Compound; Space group; Case; Theory; Remark; Result
KFe2P2; I4/mmm, #139; -; r2SCAN meta-GGA; -; energy of formation -0.50 eV/atom
TaNb3N4; Cm, #8; -; PET-OMAD-S (machine-learned potential); -; bulk modulus 300 GPa
Sr3Ni4In2; C2/m, #12; -; r2SCAN meta-GGA; -; "reflectance (450 nm) 52 %; reflectance (550 nm) 53 %; reflectance (633 nm) 54 %; reflectance (650 nm) 54 %"
C26H36Al2Cl6N2; P-1, #2; -; r²SCAN+rVV10 shifted to the HSE06 gap; -; "calculated onset above band gap 0.02 eV; onset of direct absorption at 10 per μm 2.30 eV; direct absorption at 589 nm 2.2 per μm; efficiency of an ideal solar cell 0.5 μm thick by direct absorption 10.5 %"
ZnIn2Te2Se2; P1, #1; -; r²SCAN+rVV10; -; "rms displacement along one axis at 0 K (Zn) 0.051 Å; rms displacement along one axis at 0 K (In) 0.043 Å; rms displacement along one axis at 0 K (Te) 0.041 Å; rms displacement along one axis at 0 K (Se) 0.046 Å"
TiP4O12; C2/c, #15; -; r²SCAN shifted to the HSE06 gap; -; "onset of direct absorption at 1 per μm 3.90 eV; calculated onset above band gap 0.25 eV; onset of direct absorption at 10 per μm 4.36 eV; direct absorption at 589 nm 0.00 per μm; efficiency of an ideal solar cell 0.5 μm thick by direct absorption 0.1 %"
YCoAl11; C2/m, #12; -; r2SCAN meta-GGA; metallic, and in good metals electrons carry most of the heat; "bulk over shear modulus 2.24; longitudinal sound speed 6.67 km/s; transverse sound speed 3.53 km/s; mean sound speed 3.95 km/s; Debye temperature 464 K; minimum lattice thermal conductivity 1.2 W/(m K)"
CaZrIr2; P4/mmm, #123; (001) biaxial strain, ε = -1.5%; HSE06 hybrid DFT; doubtful; "density of states within about 0.2 eV of the Fermi level 0.277 states/eV per atom; mean Fermi velocity 7.548 10⁵ m/s"
Ba3Ge2P4; C2/c; -; r²SCAN+rVV10 shifted to the HSE06 gap; -; "refractive index at 589 nm (at 9° from c) 3.44; refractive index at 589 nm (along b) 3.49; refractive index at 589 nm (nearly perpendicular to the bc plane) 3.73"
Ag3UI2Br6; C2/m, #12; -; HSE06 hybrid DFT; -; sizes of the largest moments within atomic spheres (U) 1.20 μB
CaCoN; P4/mmm, #123; -; r²SCAN+SOC; -; "orbital moments (spins along c, Co) 0.022 μB; orbital moments (spins along a, Co) 0.061 μB"
SrTaN2; R-3m; on the lattice of CaTaN2; HISS; -; lowest optical phonon at the zone centre (negative if imaginary) 149.1 cm⁻¹